DFT results

We ran r²SCAN on Co2Sn3 (space group R-3c, no. 167) and found that its ⟨q_Bader⟩(Co) is -0.41 e and its ⟨q_Bader⟩(Sn) is 0.27 e.

We ran PBEsol+SOC on CaLaCoGa (space group F-43m, no. 216) (remark: not the ground state) and found that its D(E) averaged from about 0.2 eV below to about 0.2 eV above E_F is 0.987 states/eV per atom, its maximum atom-resolved spin moment is 1.314 μB and its magnitude of the largest atomic orbital magnetic moment is 0.134 μB.

We ran r2SCAN+rVV10 on Ti3NbAl2 (space group P-3m1, no. 164) and found that its bulk modulus B_0 is 133 GPa.

When F-43m InSb(100) on I4/mmm Ba2ZnN2(001) is calculated with r2SCAN+rVV10, the work of separation W_sep is 0.88 J/m2, the shortest interatomic distance across the interface is 2.11 Å and the dipole potential step across the interface is 3.08 eV.

When UCoB4 (space group Pbam, no. 55) is calculated with r²SCAN, the modulus of rigidity (G) is 187 GPa, the modulus of elasticity in tension is 435 GPa, the negative ratio of transverse to axial strain is 0.17, the calculated density is 9.76 g/cm^3, the bulk modulus −V(∂P/∂V) is 212 GPa and the universal anisotropy index A^U is 0.27.

When Ge2ON2 (space group Imm2, no. 44) (at 600 K) is calculated with r²SCAN, the phonon frequency at which cumulative κ_lat reaches 50% of the total is 93 1/cm and the phonon frequency at which cumulative κ_lat reaches 90% of the total is 213 1/cm.

We ran r2SCAN+rVV10 on CuIn2PSe2 (space group I-4m2) and found that its occupied P 3p band center relative to the valence band maximum is -3.45 eV, its selenium 4p occupation number per atom is 4.6 and its occupied Se 4p band center relative to the valence band maximum is -3.62 eV.

When LaMg2Zn (space group F-43m, no. 216) is calculated with r²SCAN, the modulus of rigidity (G) is 28.9 GPa, the modulus of elasticity in tension is 71.7 GPa, the negative ratio of transverse to axial strain is 0.24, the calculated density is 4.39 g/cm^3, the bulk modulus −V(∂P/∂V) is 46.1 GPa and the universal anisotropy index A^U is 0.22.

When ZrNiAl-type LaPdSn is calculated with WC, the D(E) averaged from about 0.2 eV below to about 0.2 eV above E_F is 0.308 states/eV per atom.

We ran PET-OMat-S (machine-learned potential) on a Pt_Pd center in NbPdSi (space group Pnma, no. 62) (1 in 8) and found that its substitution energy is -0.38 eV.

We ran r²SCAN on BaAg2VSeS3 (space group P1, no. 1) and found that its volume per atom is 24.4 Å³ per atom.

When a Vac_Si⁰ center in V4SiC2 (space group Cmcm, no. 63) (Si-rich) is calculated with r²SCAN, the formation energy E_f is 1.99 eV.

We ran r2SCAN+rVV10 shifted to the HSE06 gap on C38H24Co2N6O10 (space group P-1, no. 2) and found that its refractive index extrapolated to infinite wavelength is 1.83, its electronic contribution to the dielectric constant is 3.34, its index of refraction n for 589 nm light is 1.89, its long-wavelength birefringence is 0.468, its birefringence at a wavelength of 589 nm is 0.539 and its Abbe number V_d is 18.

We ran HSE06+SOC on the ZnSTe (62.5% Te)/CdSSe (25% Se) heterojunction, (001) orientation, at the in-plane lattice constant of InP and found that its E_c(CdS0.75Se0.25) - E_c(ZnS0.375Te0.625) is -0.957 eV, its E_v(ZnS0.375Te0.625) - E_v(CdS0.75Se0.25) is 0.954 eV, its calculated band gap E_g of ZnS0.375Te0.625 is 1.851 eV and its calculated band gap E_g of CdS0.75Se0.25 is 1.848 eV.

We ran r²SCAN on NiPt2Sn4 (space group C2/m) and found that its width of the energy range where the principal components of Re ε differ in sign is 0.00 eV and its mean imaginary dielectric constant ε₂ due to interband transitions at wavelengths of 800 to 2500 nm is 48.

When an atomically thin sheet of Sn2TeSe6 (space group C2/m, no. 12) (2 layers) is calculated with r2SCAN+rVV10, the surface electron affinity is 5.10 eV.